Task: estimate the PBEsol + spin-orbit coupling result for Nb₆AlTe [Pm3̄].
Answer: superconducting energy gap 3.9 meV, spread in the pairing gap Δ 36 %, London magnetic penetration depth 110 nm, coherence length 4.1 nm, phonon-enhanced Sommerfeld coefficient 72 mJ/(K² mol of formula units) and spin-summed density of states at the Fermi energy 1.62 per eV per atom

Q: What does r2SCAN meta-GGA give for TiW₃ [Fm3̄m]?
A: The superconducting energy gap is 0.025 meV, the London magnetic penetration depth is 31 nm, the coherence length is 4000 nm, the phonon-enhanced Sommerfeld coefficient is 10 mJ/(K² mol of formula units), the spin-summed density of states at the Fermi energy is 0.78 per eV per atom and the plasma frequency ω_p is 7.4 eV.